Simulation summary

According to AM05, a neutral Si-site vacancy (site 2 of 6) in SnSi6 (C2/m) (42-site supercell) has a calculated E_gap (HOMO-LUMO) of 0.000 eV.

According to DFT (LDA), In2GaPAs2 (P3m1) has a calculated E_gap (HOMO-LUMO) of 0.000 eV.

At the DFT-HSE06 level, Bi3Rh6Te8Se (P1) (short dopant–dopant distance) shows a calculated E_gap (HOMO-LUMO) of 0.094 eV.

According to DFT-HSE06, Rh substituting for Ni in 2H-BaNiO3 (P63/mmc) (1 in 6) has a calculated E_gap (HOMO-LUMO) of 1.925 eV, a total magnetic moment per cell of 1 μB and a maximum site-projected spin moment of 0.648 μB.

According to DFT-HSE06, Cd substituting for Na (site 2 of 2) in Na2TaBiO6 (R3) (1 in 8) has a calculated E_gap (HOMO-LUMO) of 0.000 eV.

According to AM05, an Au substitutional on Bi (6-fold site) in pilsenite (Bi4Te3) (1 of 16 replaced) has a calculated E_gap (HOMO-LUMO) of 0.000 eV.

At the B3PW91 level, β-V2Cu3O8 (remark: not the ground state) shows a calculated E_gap (HOMO-LUMO) of 2.589 eV and a maximum site-projected spin moment of 0.712 μB.